First-principles data

With revPBE+SOC, we obtain for α-Sn (Fd-3m, no. 227) (+1% uniaxial deformation along [111]) a density of states within about 0.2 eV of the Fermi level of 0.064 states/eV per atom.
With r2SCAN meta-GGA, we obtain for PbGaSnH (P3m1, no. 156) (remark: doubtful) a density of states within about 0.2 eV of the Fermi level of 0.176 states/eV per atom.
Calculations on AgSbTe2 (R-3m) with DFT-LDA (remark: doubtful) yield a density of states within about 0.2 eV of the Fermi level of 0.273 states/eV per atom.
With DFT (PBEsol), we obtain for B1 NbC (+0.8% biaxial strain parallel to (001)) a density of states within about 0.2 eV of the Fermi level of 0.367 states/eV per atom, a mean Fermi velocity of 8.085 10⁵ m/s, a Drude plasma energy (mean over directions) of 7.495 eV, a Drude plasma energy (in the basal plane) of 7.495 eV, a Drude plasma energy (along c) of 7.495 eV and a resistivity times mean free path, ρλ (mean over directions) of 7.176 10⁻¹⁶ Ω m².
With r2SCAN meta-GGA, we obtain for NiAs-type PtPb a density of states within about 0.2 eV of the Fermi level of 0.462 states/eV per atom and a mean Fermi velocity of 8.386 10⁵ m/s.
Calculations on MgCu2-type YNi2 with revPBE (remark: doubtful) yield a density of states within about 0.2 eV of the Fermi level of 0.565 states/eV per atom.
Calculations on Mo2RhCu (P4mm, no. 99) with DFT (PBEsol) yield a density of states within about 0.2 eV of the Fermi level of 1.204 states/eV per atom and a mean Fermi velocity of 2.286 10⁵ m/s.
With DFT (PBEsol), we obtain for B2 ScRu (Pm-3m) a density of states within about 0.2 eV of the Fermi level of 0.896 states/eV per atom, a mean Fermi velocity of 5.320 10⁵ m/s, a Drude plasma energy (mean over directions) of 7.551 eV and a resistivity times mean free path, ρλ (mean over directions) of 6.264 10⁻¹⁶ Ω m².
With DFT-LDA, we obtain for CdZnNI (R3m, no. 160) (fixed MgZnNI cell) a density of states within about 0.2 eV of the Fermi level of 0.147 states/eV per atom.
With r2SCAN meta-GGA, we obtain for NaTl-type NaIn (-1.2% biaxial strain parallel to (001)) a density of states within about 0.2 eV of the Fermi level of 0.153 states/eV per atom, a mean Fermi velocity of 7.047 10⁵ m/s, an energy relative to the unstrained cell of 0.924 meV/atom and a mean in-plane stress, positive in tension of -0.510 GPa.
Calculations on Hf2TiCN2 (P-3m1, no. 164) with PW91 yield a density of states within about 0.2 eV of the Fermi level of 0.338 states/eV per atom.
With DFT (PBEsol), we obtain for Nb2WCN2 (P-6m2) a density of states within about 0.2 eV of the Fermi level of 0.269 states/eV per atom, a shear modulus (Hill average) of 206.7 GPa, a Young's modulus (Hill average) of 515.4 GPa, an elastic constant C11 of 589.8 GPa, an elastic constant C12 of 245.4 GPa and an elastic constant C13 of 161.4 GPa.
Calculations on WNbGeSi3 (P4mm, no. 99) with revPBE yield a density of states within about 0.2 eV of the Fermi level of 0.242 states/eV per atom.
With r2SCAN meta-GGA, we obtain for PtNiAl3 (P3m1, no. 156) a density of states within about 0.2 eV of the Fermi level of 0.190 states/eV per atom.
With DFT-LDA, we obtain for MoPt (Pmma) a density of states within about 0.2 eV of the Fermi level of 0.703 states/eV per atom and a mean Fermi velocity of 3.840 10⁵ m/s.
Calculations on NaAlSi (P4/nmm, no. 129) with r2SCAN meta-GGA yield a density of states within about 0.2 eV of the Fermi level of 0.097 states/eV per atom.
With DFT (PBEsol), we obtain for ZrHfC2 (P4/mmm) a density of states within about 0.2 eV of the Fermi level of 0.142 states/eV per atom, a shear modulus (Hill average) of 179.4 GPa, a Young's modulus (Hill average) of 432.0 GPa, an elastic constant C11 of 473.9 GPa, an elastic constant C12 of 147.5 GPa and an elastic constant C13 of 106.0 GPa.
With PW91, we obtain for MoSb (P-6m2, no. 187) a density of states within about 0.2 eV of the Fermi level of 0.471 states/eV per atom and a mean Fermi velocity of 5.342 10⁵ m/s.
With DFT (PBEsol), we obtain for VSe (P63/mmc, no. 194) (remark: not the ground state) a density of states within about 0.2 eV of the Fermi level of 1.009 states/eV per atom, a mean Fermi velocity of 2.511 10⁵ m/s, a spin polarisation near the Fermi level of 43.31 % and a largest spin moment on one atom of 1.693 μB.
Calculations on SrTl (Pm-3m) with r2SCAN meta-GGA yield a density of states within about 0.2 eV of the Fermi level of 0.508 states/eV per atom and a mean Fermi velocity of 8.833 10⁵ m/s.
Calculations on TaWMo2 (Fm-3m) with DFT-LDA yield a density of states within about 0.2 eV of the Fermi level of 0.461 states/eV per atom.
With DFT-LDA, we obtain for a 2D sheet of MoReS2Se2 (Cm, no. 8) (1 ML) a density of states within about 0.2 eV of the Fermi level of 0.490 states/eV per atom.
With WC, we obtain for Al3Pt (Pm-3n, no. 223) a density of states within about 0.2 eV of the Fermi level of 0.319 states/eV per atom.
Calculations on a sheet of SiTe2 (two layers, parallel, Te over Si) with DFT-LDA yield a density of states within about 0.2 eV of the Fermi level of 0.459 states/eV per atom.